Simulation summary

| Formula | Symmetry | Theory | Result |
|---|---|---|---|
| Pt2Co3Si4 | P3m1 | HISS | unit cell volume 119.4 Å³; number of formula units Z 1; volume per atom 13.27 Å³ |
| Co2 Pt1 | Pnma, no. 62 | MEAM (force field) | cell volume 154.6 Å³; number of formula units Z 4 |
| Co1 Ir1 Mg1 Ta1 | F-43m, no. 216 | r2SCAN meta-GGA | unit cell volume 235.8 Å³; number of atoms in the cell 16; volume per atom 14.74 Å³ |
| Mo1 Si6 W2 | Fmmm, no. 69 | DFT (PBE) | cell volume V 491.4 Å³; number of atoms in the cell 36; volume per atom 13.65 Å³ |